Ca4LaPd2 (P21/m) by r2SCAN => electronic DOS at the Fermi energy 0.84 per eV per atom
YMg3Ir (P21/m) by r2SCAN => electronic DOS at the Fermi energy 0.57 per eV per atom
Sc2Co2Sn (Cmmm) by r2SCAN => electronic DOS at the Fermi energy 0.42 per eV per atom
CoNiRhPt (I-4m2) by r2SCAN => electronic DOS at the Fermi energy 0.69 per eV per atom